Calculated properties

Calculations on RbInTe2 (I4/mcm) with PET-OMAD-S (machine-learned potential) yield a volume of the conventional unit cell of 563.5 Å³, a number of formula units Z of 4 and a volume per atom of 35.22 Å³.
With MACE-MPA-0+D3(BJ) (machine-learned potential), we obtain for NaCd2GaSe3S (Cm) a volume of the conventional unit cell (16 atoms) of 424.7 Å³.
With CHGNet 0.3.0 (machine-learned potential), we obtain for anti-PbCl2-type cesium selenide a volume of the conventional unit cell of 566.1 Å³, a number of formula units Z of 4 and a volume per atom of 47.17 Å³.
With r²SCAN, we obtain for TaW2CN2 (P-6m2) a volume of the conventional unit cell of 62.59 Å³ and a number of formula units Z of 1.
Calculations on NiPdF6 (Fm-3m) with r2SCAN+U yield a volume of the conventional unit cell of 468.5 Å³ and a number of atoms in the cell of 32.
Calculations on HfSi3O8 (Fmm2) with r²SCAN yield a volume of the conventional unit cell of 972.0 Å³ and a number of atoms in the cell of 48.
Calculations on SrPdIn4 (Cmcm) with r²SCAN yield a volume of the conventional unit cell of 592.6 Å³, a number of atoms in the cell of 24 and a volume per atom of 24.69 Å³.
Calculations on NiAs-type manganese selenide with PET-OMat-S (machine-learned potential) yield a volume of the conventional unit cell (4 atoms) of 76.49 Å³ and a volume per atom of 19.12 Å³.
Calculations on Fe6GaTl (P4/mmm) with GGA-PBEsol yield a volume of the conventional unit cell (8 atoms) of 101.0 Å³.
With r²SCAN, we obtain for Cu2CdO4 (I4_1/amd) a volume of the conventional unit cell of 342.7 Å³ and a number of formula units Z of 4.
Calculations on NaRhSe2 (P-3m1) with GGA-PBEsol yield a volume of the conventional unit cell (Z = 1) of 80.56 Å³.
With SG4, we obtain for HgZn2SSe2 (P1) a volume of the conventional unit cell (6 atoms) of 138.9 Å³ and a volume per atom of 23.16 Å³.
Calculations on Cu3InC (Pm-3m) with r²SCAN yield a volume of the conventional unit cell of 64.25 Å³ and a number of formula units Z of 1.
With LDA, we obtain for AuGaS2 (Cc) a volume of the conventional unit cell of 321.0 Å³ and a number of formula units Z of 4.
Calculations on Cu2ZnGaTe4 (Ama2) with r²SCAN yield a volume of the conventional unit cell of 863.5 Å³ and a number of atoms in the cell of 32.
With r²SCAN, we obtain for CaY11Rh6Pt30 (P-3m1) a volume of the conventional unit cell of 816.0 Å³, a number of formula units Z of 1 and a volume per atom of 17.00 Å³.
Calculations on CrMo2Au12 (I4/m) with r²SCAN yield a volume of the conventional unit cell (Z = 2) of 516.9 Å³.
Calculations on Ca3Pt2In (Immm) with r²SCAN yield a volume of the conventional unit cell (Z = 2) of 292.8 Å³.
With GGA-PBE, we obtain for Dy3Ru4Ni3Ga4 (Immm) a volume of the conventional unit cell (28 atoms) of 466.5 Å³.
With r2SCAN+rVV10, we obtain for FrYbCdTe3 (Cmcm) a volume of the conventional unit cell (24 atoms) of 897.6 Å³ and a volume per atom of 37.40 Å³.
Calculations on AuSn2Bi (R-3m) with PET-OMat-S (machine-learned potential) yield a volume of the conventional unit cell (hexagonal axes, 12 atoms) of 343.5 Å³.
Calculations on CeRhAl4Si2 (P4/mmm) with r²SCAN yield a volume of the conventional unit cell of 142.5 Å³ and a number of formula units Z of 1.
With GGA-PBEsol, we obtain for PtNiCu3 (P3m1) a volume of the conventional unit cell of 65.78 Å³, a number of formula units Z of 1 and a volume per atom of 13.16 Å³.
Calculations on CsH2N (P2_1/m) with r2SCAN+D4 yield a volume of the conventional unit cell of 140.3 Å³ and a number of formula units Z of 2.